First-principles data

## forsterite (Mg2SiO4) (Pnma, #62)
Boltzmann equation in r²SCAN+U results
relative contribution of phonon coherences to the lattice thermal conductivity at room temperature (BTE, r2SCAN+U): 5.00 %
lattice thermal conductivity anisotropy κ_max/κ_min at room temperature (r2SCAN+U, BTE): 2.13
lowest directional κ_L at room temperature (r2SCAN+U, phonon BTE): 6.55 W/mK
mean relative phonon linewidth at room temperature (BTE, r2SCAN+U): 1.20 %
average lattice thermal conductivity at room temperature (r2SCAN+U): 10.9 W/mK
measured: thermal conductivity 3.46 W/(m K) (forsterite, ceramic)